Simulation summary

Formula; Symmetry; Theory; Result; experiment
orthorhombic Ba₃MnN₄; Pbca, no. 61; r2SCAN; "convex hull distance ΔE_hull 0.0 meV atom⁻¹; cohesion energy 4.41 eV atom⁻¹; electronic DOS g(EF) 0.47 per eV per atom; unenhanced Sommerfeld coefficient γ 8.88 mJ/(mol K²); mass density 5.53 g/cm3"; -
orthorhombic Au₉Ca₂Zn₃; C222, no. 21; r2SCAN; "convex hull distance ΔE_hull 7 meV atom⁻¹; cohesion energy 3.29 eV atom⁻¹; electronic DOS g(EF) 0.27 per eV per atom; unenhanced Sommerfeld coefficient γ 8.8 mJ/(mol K²); mass density 13.07 g/cm3; formation energy with SOC -0.485 eV atom⁻¹"; -
La2Pd5Zn4; Fmmm; r2SCAN; "convex hull distance ΔE_hull 40 meV atom⁻¹; cohesion energy 3.79 eV atom⁻¹; electronic DOS g(EF) 0.41 per eV per atom; unenhanced Sommerfeld coefficient γ 10.8 mJ/(mol K²); mass density 8.52 g/cm3"; -
monoclinic Rb₃S₆U₂Y; C2/m, no. 12; r2SCAN+rVV10; "convex hull distance ΔE_hull 3 meV atom⁻¹; cohesion energy 5.00 eV atom⁻¹; electronic DOS g(EF) 0.10 per eV per atom; unenhanced Sommerfeld coefficient γ 2.9 mJ/(mol K²); mass density 5.00 g/cm3; formation energy with SOC -1.876 eV atom⁻¹"; -
Cu2GeTe2S; Imm2; r2SCAN; "convex hull distance ΔE_hull 57 meV atom⁻¹; cohesion energy 3.36 eV atom⁻¹; electronic DOS g(EF) 0.22 per eV per atom; unenhanced Sommerfeld coefficient γ 3.06 mJ/(mol K²); mass density 5.67 g/cm3; formation energy with SOC -0.168 eV atom⁻¹"; -
trigonal BiCoO₆Ru; P312, no. 149; r2SCAN+U; "convex hull distance ΔE_hull 9 meV atom⁻¹; electronic DOS g(EF) 0.22 per eV per atom; unenhanced Sommerfeld coefficient γ 4.68 mJ/(mol K²); mass density 7.39 g/cm3; formation energy with SOC -1.136 eV atom⁻¹"; -
Sr2Zn4Ga3Sn; P-4m2; r2SCAN; "convex hull distance ΔE_hull 44 meV atom⁻¹; cohesion energy 2.52 eV atom⁻¹; electronic DOS g(EF) 0.33 per eV per atom; unenhanced Sommerfeld coefficient γ 7.7 mJ/(mol K²); mass density 6.01 g/cm3; formation energy with SOC -0.394 eV atom⁻¹"; -
monoclinic CuRh₂; C2/m, no. 12; r2SCAN; "convex hull distance ΔE_hull 70 meV atom⁻¹; cohesion energy 4.86 eV atom⁻¹; electronic DOS g(EF) 1.08 per eV per atom; unenhanced Sommerfeld coefficient γ 7.65 mJ/(mol K²); mass density 11.32 g/cm3"; -
orthorhombic CuPd₁₄Sn; Amm2, no. 38; r2SCAN; "convex hull distance ΔE_hull 32 meV atom⁻¹; cohesion energy 4.15 eV atom⁻¹; electronic DOS g(EF) 1.15 per eV per atom; unenhanced Sommerfeld coefficient γ 43.2 mJ/(mol K²); mass density 11.54 g/cm3; formation energy with SOC -0.120 eV atom⁻¹"; -
triclinic Cr₂O₂₄P₆SnV₃; P1, no. 1; r2SCAN+U; "convex hull distance ΔE_hull 67 meV atom⁻¹; electronic DOS g(EF) 0.27 per eV per atom; unenhanced Sommerfeld coefficient γ 22.3 mJ/(mol K²); mass density 3.57 g/cm3; formation energy with SOC -2.415 eV atom⁻¹"; -
orthorhombic CaLa₂PdPt₂Sn₃; Amm2, no. 38; r2SCAN; "convex hull distance ΔE_hull 7 meV atom⁻¹; cohesion energy 4.96 eV atom⁻¹; electronic DOS g(EF) 0.35 per eV per atom; unenhanced Sommerfeld coefficient γ 7.47 mJ/(mol K²); mass density 9.26 g/cm3; formation energy with SOC -1.032 eV atom⁻¹"; -
tetragonal RhY₄Zn₃; P4/mmm, no. 123; r2SCAN; "convex hull distance ΔE_hull 12 meV atom⁻¹; cohesion energy 3.80 eV atom⁻¹; electronic DOS g(EF) 0.70 per eV per atom; unenhanced Sommerfeld coefficient γ 13.28 mJ/(mol K²); mass density 6.20 g/cm3"; -
Nb4CoGe; P4/mcc; r2SCAN; "convex hull distance ΔE_hull 34 meV atom⁻¹; cohesion energy 5.99 eV atom⁻¹; electronic DOS g(EF) 0.81 per eV per atom; unenhanced Sommerfeld coefficient γ 11.52 mJ/(mol K²); mass density 8.53 g/cm3"; -
monoclinic Br₈CsCu₂Mo; C2/m, no. 12; r2SCAN+U+rVV10; "convex hull distance ΔE_hull 105 meV atom⁻¹; electronic DOS g(EF) 0.25 per eV per atom; unenhanced Sommerfeld coefficient γ 7.1 mJ/(mol K²); mass density 4.41 g/cm3"; -
cubic TiW₃; Fm-3m, no. 225; r2SCAN; "convex hull distance ΔE_hull 35 meV atom⁻¹; cohesion energy 7.19 eV atom⁻¹; electronic DOS g(EF) 0.78 per eV per atom; unenhanced Sommerfeld coefficient γ 7.36 mJ/(mol K²); mass density 15.77 g/cm3; formation energy with SOC -0.031 eV atom⁻¹"; -
Ba2Sr3Pd2; C2/m; r2SCAN; "convex hull distance ΔE_hull 33 meV atom⁻¹; cohesion energy 2.90 eV atom⁻¹; electronic DOS g(EF) 0.56 per eV per atom; unenhanced Sommerfeld coefficient γ 9.17 mJ/(mol K²); mass density 4.39 g/cm3"; -
cubic TiS2; Fd-3m; r2SCAN; "convex hull distance ΔE_hull 17 meV atom⁻¹; cohesion energy 5.01 eV atom⁻¹; electronic DOS g(EF) 0.03 per eV per atom; unenhanced Sommerfeld coefficient γ 0.18 mJ/(mol K²); mass density 3.15 g/cm3"; "TiS2 (CdI2 type, P-3m1): cohesive energy 326.2 kcal/mol, or 4.715 eV per atom; TiS2 (P-3m1): Sommerfeld coefficient 0.81 mJ/(mol K²) (metallic, degenerate sample, low-temperature heat capacity), density 3.28 g/cm³"
orthorhombic B₂CuNi₆; Immm, no. 71; r2SCAN; "convex hull distance ΔE_hull 71 meV atom⁻¹; cohesion energy 5.05 eV atom⁻¹; electronic DOS g(EF) 0.49 per eV per atom; unenhanced Sommerfeld coefficient γ 10.35 mJ/(mol K²); mass density 8.58 g/cm3"; -
tetragonal Rh₃Ti₄V; I4/mmm, no. 139; r2SCAN; "convex hull distance ΔE_hull 0.0 meV atom⁻¹; cohesion energy 5.65 eV atom⁻¹; electronic DOS g(EF) 0.37 per eV per atom; unenhanced Sommerfeld coefficient γ 6.96 mJ/(mol K²); mass density 7.85 g/cm3"; -
tetragonal CoPd₂Pt; P4mm, no. 99; r2SCAN; "convex hull distance ΔE_hull 5 meV atom⁻¹; cohesion energy 4.73 eV atom⁻¹; electronic DOS g(EF) 0.87 per eV per atom; unenhanced Sommerfeld coefficient γ 8.24 mJ/(mol K²); mass density 13.72 g/cm3; formation energy with SOC -0.070 eV atom⁻¹"; -
orthorhombic DyGaPd; Pnma, no. 62; r2SCAN; "convex hull distance ΔE_hull 0.0 meV atom⁻¹; electronic DOS g(EF) 0.54 per eV per atom; unenhanced Sommerfeld coefficient γ 3.81 mJ/(mol K²); mass density 9.67 g/cm3"; -
hexagonal Ag₇Al₁₂Ca₂; P-6, no. 174; r2SCAN; "convex hull distance ΔE_hull 64 meV atom⁻¹; cohesion energy 3.33 eV atom⁻¹; electronic DOS g(EF) 0.31 per eV per atom; unenhanced Sommerfeld coefficient γ 15.3 mJ/(mol K²); mass density 4.95 g/cm3"; -
tetragonal MnPd₆Te; P4/mmm, no. 123; r2SCAN; "convex hull distance ΔE_hull 51 meV atom⁻¹; cohesion energy 4.05 eV atom⁻¹; electronic DOS g(EF) 0.66 per eV per atom; unenhanced Sommerfeld coefficient γ 12.40 mJ/(mol K²); mass density 10.82 g/cm3; formation energy with SOC -0.277 eV atom⁻¹"; -
monoclinic Fe₄Pd₅Rh; C2/m, no. 12; r2SCAN; "convex hull distance ΔE_hull 53 meV atom⁻¹; cohesion energy 4.58 eV atom⁻¹; electronic DOS g(EF) 0.80 per eV per atom; unenhanced Sommerfeld coefficient γ 18.9 mJ/(mol K²); mass density 10.23 g/cm3"; -
orthorhombic In₃Pt₃Sr; Pmmn, no. 59; r2SCAN; "convex hull distance ΔE_hull 12 meV atom⁻¹; cohesion energy 4.47 eV atom⁻¹; electronic DOS g(EF) 0.46 per eV per atom; unenhanced Sommerfeld coefficient γ 7.56 mJ/(mol K²); mass density 11.12 g/cm3; formation energy with SOC -0.717 eV atom⁻¹"; -
TiCu4Zn8; I4/mmm; r2SCAN; "convex hull distance ΔE_hull 41 meV atom⁻¹; cohesion energy 2.59 eV atom⁻¹; electronic DOS g(EF) 0.37 per eV per atom; unenhanced Sommerfeld coefficient γ 11.3 mJ/(mol K²); mass density 7.80 g/cm3"; -
cubic HfMgPtRh; F-43m, no. 216; r2SCAN; "convex hull distance ΔE_hull 28 meV atom⁻¹; cohesion energy 5.76 eV atom⁻¹; electronic DOS g(EF) 0.59 per eV per atom; unenhanced Sommerfeld coefficient γ 5.60 mJ/(mol K²); mass density 12.66 g/cm3; formation energy with SOC -0.954 eV atom⁻¹"; -
tetragonal Be₅PdRh₄; P4/mmm, no. 123; r2SCAN; "convex hull distance ΔE_hull 2 meV atom⁻¹; cohesion energy 5.14 eV atom⁻¹; electronic DOS g(EF) 0.41 per eV per atom; unenhanced Sommerfeld coefficient γ 9.6 mJ/(mol K²); mass density 8.77 g/cm3"; -
tetragonal As₄Co₃La₂; P-4m2, no. 115; r2SCAN; "convex hull distance ΔE_hull 93 meV atom⁻¹; cohesion energy 4.54 eV atom⁻¹; electronic DOS g(EF) 0.41 per eV per atom; unenhanced Sommerfeld coefficient γ 8.82 mJ/(mol K²); mass density 7.49 g/cm3"; -
TaCoAs; Pnma; r2SCAN; "convex hull distance ΔE_hull 64 meV atom⁻¹; cohesion energy 5.56 eV atom⁻¹; electronic DOS g(EF) 0.40 per eV per atom; unenhanced Sommerfeld coefficient γ 2.82 mJ/(mol K²); mass density 12.64 g/cm3; formation energy with SOC -0.372 eV atom⁻¹"; -
tetragonal Au₂LaSi₂; I4/mmm, no. 139; r2SCAN; "convex hull distance ΔE_hull 0.0 meV atom⁻¹; cohesion energy 4.72 eV atom⁻¹; electronic DOS g(EF) 0.26 per eV per atom; unenhanced Sommerfeld coefficient γ 3.10 mJ/(mol K²); mass density 9.98 g/cm3; formation energy with SOC -0.713 eV atom⁻¹"; -
Na3NpTi2S6; C2/m; r2SCAN; "convex hull distance ΔE_hull 32 meV atom⁻¹; cohesion energy 4.57 eV atom⁻¹; electronic DOS g(EF) 0.45 per eV per atom; unenhanced Sommerfeld coefficient γ 12.6 mJ/(mol K²); mass density 4.07 g/cm3; formation energy with SOC -1.665 eV atom⁻¹"; -